First-principles data

## CaRh$_2$B$_2$ (Fddd)
r2SCAN results
a-axis resistivity at 300 K: 33 μΩ cm
ρ$_b$(300 K): 32 μΩ cm
ρ (I ∥ c) at 300 K: 65 μΩ cm

## SrAuIn$_2$Ge (I4mm)
PBEsol + SOC results
a-axis resistivity at 300 K: 15 μΩ cm
ρ (I ∥ c) at 300 K: 47 μΩ cm